Calculated properties

crystal	space group	functional	result
Lu2NSeF	C2/m	r²SCAN+SOC	unit cell volume (20 atoms) 346.7 Å³
Hf<sub>2</sub>Ta<sub>3</sub>CN<sub>4</sub>	Cm	PBE	unit cell volume (20 atoms) 228.0 Å³; volume per atom 11.40 Å³
B1 rubidium hydride	-	SevenNet-0+D3(BJ) (machine-learned potential)	unit cell volume 216.3 Å³; number of atoms in the cell 8
MgCd<sub>3</sub>Se<sub>4</sub>	R3m	r2SCAN	unit cell volume (hexagonal axes) 677.3 Å³; number of formula units Z 3
L21 Fe2CoGa	Fm-3m	PBE	unit cell volume (16 atoms) 192.0 Å³; volume per atom 12.00 Å³
In<sub>2</sub>PAs	P1	PET-OMAD-S+D3(BJ) (machine-learned potential)	unit cell volume 207.8 Å³; number of formula units Z 2
C<sub>8</sub>H<sub>7</sub>ClO<sub>2</sub>S	P2<sub>1</sub>/c	r²SCAN+rVV10	unit cell volume (76 atoms) 803.3 Å³
Al<sub>2</sub>BiAs	I-42d	HSE06+D3	unit cell volume (16 atoms) 414.2 Å³
CSi<sub>3</sub>	P-6m2	PBEsol	unit cell volume (Z = 2) 116.0 Å³; volume per atom 14.49 Å³
MgAgCl3	R-3	PET-MAD-S 1.6 (machine-learned potential)	unit cell volume (hexagonal axes, Z = 6) 670.1 Å³
Rb2K3PuO6	C2/m	r²SCAN+U	unit cell volume 459.1 Å³; number of formula units Z 2; volume per atom 19.13 Å³
HfZrFeGe<sub>2</sub>	C2/m	r2SCAN	unit cell volume 339.6 Å³; number of atoms in the cell 20
Li<sub>3</sub>As (lithium arsenide)	Fm-3m	PBEsol	unit cell volume (Z = 4) 228.8 Å³
Cs<sub>5</sub>F<sub>4</sub>Cl	C2/m	PBEsol	unit cell volume (Z = 2) 582.2 Å³; volume per atom 29.11 Å³
MnVAsBi	P3m1	PBEsol	unit cell volume 72.16 Å³; number of atoms in the cell 4; volume per atom 18.04 Å³
ordered Cd<sub>0.5</sub>Hg<sub>0.5</sub>Te	Pmc2<sub>1</sub>	PBEsol	unit cell volume 275.6 Å³; number of atoms in the cell 8
Mn<sub>3</sub>Sn	P6<sub>3</sub>/mmc	PBEsol	unit cell volume 106.0 Å³; number of atoms in the cell 8
NiPd2F6	P21/c	r²SCAN+U	unit cell volume (Z = 8) 919.4 Å³
Zn3CdS2Se2	R-3m	PBEsol	unit cell volume (hexagonal axes) 432.8 Å³; number of formula units Z 3
ScP<sub>5</sub>	P2<sub>1</sub>/m	r2SCAN	unit cell volume 224.6 Å³; number of atoms in the cell 12
YNbO4	P-4m2	PBEsol	unit cell volume 67.57 Å³; number of formula units Z 1
FePd<sub>5</sub>Sb	P4/mmm	MACE-MPA-0 (machine-learned potential)	unit cell volume (Z = 1) 117.4 Å³
ScAlN<sub>2</sub>	P4/nmm	MACE-MPA-0 (machine-learned potential)	unit cell volume 82.05 Å³; number of formula units Z 2
BaAgAuSe<sub>2</sub>	Cmme	optPBE-vdW	unit cell volume 526.9 Å³; number of atoms in the cell 20; volume per atom 26.35 Å³